Calculations on Hf2ZrSe4Te2 (space group P-3m1) with rev-vdW-DF2 yield a unit-cell volume (Z = 1) of 240.0 Å³ and a volume per atom of 26.66 Å³.

With HSE06+D3, we obtain for CeB4 (space group P4/mbm) a volume of the unit cell (20 atoms) of 208.4 Å³.

Calculations on CsCl-type TiCo with RPBE yield a cell volume (Z = 1) of 27.36 Å³.

With DFT-PBE, we obtain for orthorhombic RuNiSi₂ (space group Pmn2₁) a cell volume of 104.0 Å³ and a number of formula units Z of 2.

Calculations on rhombohedral Li₂Y₂HgTeSe₄ (space group R3m) with r2SCAN+D4 yield a unit cell volume (hexagonal axes, Z = 3) of 789.3 Å³ and a volume per atom of 26.31 Å³.

With DFT (r2SCAN), we obtain for tetragonal CuCdGe₂As₄ (space group I-4) a cell volume V (Z = 2) of 371.9 Å³.

Calculations on KHCl2 (space group C2/c) with DFT-PBEsol yield a unit cell volume of 421.8 Å³, a number of formula units Z of 4 and a volume per atom of 26.36 Å³.

With DFT (r2SCAN), we obtain for monoclinic V₉W (space group P2₁/m) a cell volume of 270.1 Å³ and a number of formula units Z of 2.

With DFT (r2SCAN), we obtain for tetragonal Ti₂AlSb₃ (space group P-4m2) a unit cell volume of 122.1 Å³ and a number of atoms in the cell of 6.

Calculations on tetragonal SrRu₂Si₂ (space group I4/mmm) with DFT-PBEsol yield a unit cell volume (Z = 2) of 177.3 Å³ and a volume per atom of 17.73 Å³.

With MACE-MPA-0+D3(BJ) (machine-learned potential), we obtain for BNbO4 (space group I41/amd) a volume of the unit cell (Z = 4) of 216.8 Å³ and a volume per atom of 9.034 Å³.

Calculations on ZnTiF6 (space group R-3) with optB88-vdW yield a volume of the unit cell (hexagonal axes, Z = 3) of 300.2 Å³.

With DFT (r2SCAN), we obtain for Co4Ni3Pd (space group C2/m) a volume of the unit cell (16 atoms) of 180.3 Å³.

Calculations on Fe4Cu5 (space group I4/mmm) with DFT (r2SCAN) yield a cell volume of 212.0 Å³ and a number of atoms in the cell of 18.

With DFT (LDA), we obtain for tetragonal ordered Hg₀.₂Cd₀.₈S₀.₈Se₀.₂ (space group I-4m2) a conventional cell volume (20 atoms) of 490.7 Å³ and a volume per atom of 24.54 Å³.

With DFT-PBEsol, we obtain for monoclinic Cu₄Ni (space group C2/m) (remark: doubtful: it relaxed to a cell whose proportions differ from the given one's by over 8%) a volume of the unit cell of 110.8 Å³ and a number of formula units Z of 2.

With DFT (r2SCAN), we obtain for rhombohedral AgTaF₆ (space group R-3) a unit cell volume (hexagonal axes, 24 atoms) of 388.6 Å³.

With DFT (r2SCAN), we obtain for tetragonal NbRhAuZn (space group P4mm) a unit cell volume of 61.88 Å³ and a number of formula units Z of 1.

Calculations on SnSiO4 (space group F-43m) with rigid-ion Morse (force field) yield a unit cell volume (24 atoms) of 540.8 Å³.

Calculations on orthorhombic Lu₂W₃O₁₂ (space group Pbcn) with DFT (r2SCAN) yield a volume of the conventional unit cell (Z = 4) of 1372 Å³ and a volume per atom of 20.17 Å³.

With DFT (r2SCAN), we obtain for rhombohedral Hf₂CAs (space group R3m) a cell volume V (hexagonal axes, Z = 3) of 190.3 Å³.

Calculations on orthorhombic Ge₃Si (space group Pmn2₁) with DFT-PBEsol yield a unit cell volume of 177.1 Å³ and a number of formula units Z of 2.

Calculations on tetragonal ordered Ni₃Sn₀.₂₅Ge₀.₇₅ (space group P4/mmm) with DFT (r2SCAN) yield a unit cell volume of 182.6 Å³ and a number of atoms in the cell of 16.

Calculations on monoclinic GeSO₃ (space group P2₁/m) with SevenNet-l3i5 (machine-learned potential) (remark: doubtful: it relaxed to a cell whose proportions differ from the given one's by over 8%) yield a volume of the conventional unit cell of 183.9 Å³ and a number of formula units Z of 2.

Calculations on monoclinic RuPSe (space group P2₁/c) with DFT (r2SCAN) yield a unit cell volume of 196.9 Å³ and a number of atoms in the cell of 12.

Calculations on Cd2Hg3Te5 (space group R3m) with r2SCAN+D3(BJ)-ATM+SOC yield a unit-cell volume (hexagonal axes) of 1040 Å³, a number of formula units Z of 3 and a volume per atom of 34.68 Å³.

Calculations on tetragonal NbRh (space group P4/mmm) with MS2 yield a conventional cell volume (Z = 1) of 31.00 Å³.

Calculations on rhombohedral Al₅As₂Sb₃ (space group R3m) with vdW-DF-cx yield a cell volume (hexagonal axes) of 817.0 Å³ and a number of formula units Z of 3.

Calculations on trigonal ScInAlN₃ (space group P3m1) with PET-MAD-S 1.6 (machine-learned potential) yield a conventional cell volume of 64.16 Å³, a number of formula units Z of 1 and a volume per atom of 10.69 Å³.

Calculations on trigonal In₃PAs₂ (space group P-3m1) with rMS-RPBEl yield a conventional cell volume (Z = 1) of 134.4 Å³ and a volume per atom of 22.40 Å³.

With DFT (r2SCAN), we obtain for orthorhombic AgSbTe (space group Pnma) a cell volume (Z = 4) of 399.1 Å³ and a volume per atom of 33.26 Å³.

Calculations on rhombohedral ordered CaTe₀.₂Se₀.₈ (space group R-3m) with r2SCAN+rVV10 yield a unit cell volume (hexagonal axes, 30 atoms) of 808.2 Å³ and a volume per atom of 26.94 Å³.